Computed values

formula, space group, functional, result
monoclinic Si6Ge3CSn2, "Cm, monoclinic", PET-MAD-S 1.6 (machine-learned potential), volume of the unit cell (24 atoms) 504.5 Å³
monoclinic Co2Ni2In2BiSb, "Pm, monoclinic", PET-OMat-S (machine-learned potential), unit cell volume 142.4 Å³; number of atoms in the cell 8
trigonal HfSnS4, "P-3m1, trigonal", r2SCAN+rVV10, unit-cell volume (6 atoms) 135.9 Å³
trigonal SnSi5C6, "P31m, trigonal", mBEEF, unit cell volume 132.6 Å³; number of atoms in the cell 12
hexagonal MgHfS2, "P63/mmc, hexagonal", r2SCAN, cell volume V 137.1 Å³; number of atoms in the cell 8; volume per atom 17.14 Å³
rhombohedral Ba4Sc3TcO12, "R-3m, rhombohedral", r2SCAN, "unit cell volume (hexagonal axes, Z = 3) 846.0 Å³; volume per atom 14.10 Å³"
Ge, R-3m, r2SCAN+rVV10, unit cell volume (hexagonal axes) 2102 Å³; number of atoms in the cell 93
SiWN2, P3m1, MACE-MPA-0 (machine-learned potential), unit cell volume 41.52 Å³; number of atoms in the cell 4